Ca2Rh3O8 (C2/m); r2SCAN meta-GGA; C44: 52.8 GPa; C55: 52.3 GPa; C66: 25.8 GPa; C15: -4.9 GPa; C25: -0.4 GPa; C35: -7.8 GPa
ordered Mg₀.₂₅Cd₀.₇₅O (P-43m, #215), electron carriers; HSE06 + SOC; maximum power factor divided by relaxation time at 300 K: 2.0 ×10¹⁰ W/(m K² s); maximum power factor divided by relaxation time at 600 K: 5.5 ×10¹⁰ W/(m K² s); maximum power factor divided by relaxation time at 900 K: 10 ×10¹⁰ W/(m K² s)
amorphous Si95Ba5 oxide; r2SCAN+rVV10 (remark: a learned potential made the glass); ion-clamped dielectric constant: 2.26; static dielectric constant: 4.54
La3 Pd2 Rh7 (R-3m, #166); r2SCAN meta-GGA; unscreened intraband plasma energy: 3.29 eV; lowest principal unscreened plasma frequency: 2.67 eV; position of the lowest plasmon resonance: 10.26 eV; −ε_1/ε_2 at 633 nm: 0.28; solar absorptance α_s (opaque): 36 %; light transmittance τ_v of a 10 nm layer: 20 %
Pd1 Te1 (R-3m, #166); r2SCAN+rVV10; density of states at the Fermi energy including spin-orbit interaction: 0.50 per eV per atom
CaF2 (Fm-3m), Zn migration by the interstitial mechanism, fluorite-type, charge 0; r2SCAN meta-GGA; barrier to long-range migration in three dimensions: 1.07 eV
Ag2 Cd1 Se1 Si1 Te3 (Cm, #8); r2SCAN + SOC (remark: The undoped crystal's own electrons and holes change the coefficient by 10 μV/K or more up to 10¹⁸ per cm³ at 600 K and up to 10¹⁹ at 900 K, and the second set's often at heavier doping and lower temperature too. Those values hang on the gap, and on giving electrons and holes the same relaxation time. r2SCAN usually makes a gap too narrow. HSE06 gives these bands a gap of 1.01 eV); undoped electrical conductivity over relaxation time at 300 K: 9e-06 ×10¹⁸ per Ω m s; undoped electrical conductivity over relaxation time at 600 K: 0.0098 ×10¹⁸ per Ω m s; undoped electrical conductivity over relaxation time at 900 K: 0.14 ×10¹⁸ per Ω m s
Hf2 Re1 Rh1 (Fm-3m, #225); r2SCAN meta-GGA; magnetic moment: 0.0 μ_B/atom
P63/mmc YSF(0001) on P21/c BaO2H2(001); r2SCAN+rVV10 with HSE06 band edges; valence band discontinuity ΔE_v (positive if higher in YSF): 0.69 eV; conduction band discontinuity ΔE_c (positive if higher in YSF): -2.25 eV
Co3 Ta1 Ti2 (P4/mmm, #123); r2SCAN meta-GGA; mean Bader atomic volume of titanium: 9.9 Å^3; mean Bader atomic volume of tantalum: 14.9 Å^3; mean Bader atomic volume of cobalt: 15.9 Å^3
MgNbPtCu (F-43m); r2SCAN meta-GGA; Nb 4d contribution to N(E_F) in states per eV per Nb atom: 0.58; Pt 5d contribution to N(E_F) in states per eV per Pt atom: 0.076; Cu 3d contribution to N(E_F) in states per eV per Cu atom: 0.12
Co6 Cr1 Ga5 (Cmmm, #65); r2SCAN meta-GGA; magnetic moment: 0.0 μ_B/atom
LaIr2Zn4 (P42/mnm); r2SCAN meta-GGA; ρλ along the worst axis: 19.6 ×10⁻¹⁶ Ω m²
4H-SiC, interstitial zirconium (Zrᵢ) diffusion, q=0, unpaired electrons: 2; r2SCAN meta-GGA (remark: If the spin changes on the way, to 0 unpaired electrons, the barrier in r2SCAN could be as low as 1.45 eV; If the spin changes on the way, to 0 unpaired electrons, the barrier in HSE06 could be as low as 1.50 eV; this method missed its lab check); migration energy within the (0 0 1) plane: 1.93 eV
Ag1 Bi2 O6 Ru1 (R3, #146); r2SCAN meta-GGA; energy above hull (E_hull): 47 meV per atom; E_coh: 4.10 eV atom⁻¹; D_calc: 8.57 g/cm³; formation energy with SOC: -0.930 eV atom⁻¹
Chevrel phase CeMo₆S₈, at 300 K; r2SCAN meta-GGA; frequency at which the normalised accumulated lattice thermal conductivity reaches 50%: 48 cm⁻¹; frequency at which the normalised accumulated lattice thermal conductivity reaches 90%: 121 cm⁻¹
GaSb-I, antimony vacancy adjacent to a gallium-on-antimony antisite (VSb–GaSb); HSE06 hybrid DFT (remark: Ga_Sb–v_Sb(-3) can rearrange into a lower defect; the host may rearrange around Ga_Sb–v_Sb(-3); Ga_Sb–v_Sb can rearrange into a lower defect); metastable charge-state transition level (-2/-3) referenced to the VBM: 0.55 eV; metastable charge-state transition level (-2/-3) under the CBM: 0.21 eV
ordered Sr₀.₈Ca₀.₂O (I4/m, #87); G0W0 with spin-orbit coupling; computed E_gap: 5.7 eV
Fe1 Ge1 O6 Sb1 (P4₂nm, #102); r2SCAN+U and HSE06; maximum longitudinal piezoelectric stress coefficient: 0.08 C/m2; maximum longitudinal piezoelectric strain coefficient: 0.3 pC/N; highest shear-mode piezoelectric charge coefficient: 0.7 pC/N; magnitude of the hydrostatic piezoelectric strain constant: 0.1 pC/N; effective g_33 along the optimum direction: 2.4 mV m/N; maximum thickness-mode electromechanical coupling coefficient k_t²: 0.0 %
Cu1 Ir1 Mo1 W1 (Pmm2, #25), +1% uniaxial strain along [010]; r2SCAN meta-GGA; longest Mo bond length in the first coordination shell: 2.828 Å; average strain perpendicular to the loading direction: -0.267 %
O5 Pd1 Se2 (C2/c, #15), copper interstitial defect (Cuᵢ); HSE06 hybrid DFT (remark: further charges may be stable); charge-state transition level (+1/0) referenced to the VBM: 2.10 eV; charge-state transition level (+1/0) under the CBM: 0.75 eV
F-43m TiPtGe(110) on I-42d CdSiAs2(101); r2SCAN+rVV10 with HSE06 band edges; valence band discontinuity ΔE_v (positive if higher in TiPtGe): 0.370 eV; conduction band discontinuity ΔE_c (positive if higher in TiPtGe): 0.420 eV
Cs1 F4 Ti1 (P4/nmm, #129); r2SCAN+U; mean vibrational wavenumber of the Cs sublattice: 61 cm⁻¹; mean vibrational wavenumber of the Ti sublattice: 315 cm⁻¹; mean vibrational wavenumber of the F sublattice: 260 cm⁻¹
Br6 Na1 Pa1 Rb1 (P-31c, #163); r2SCAN+rVV10; magnetic polarization J: 0.034 T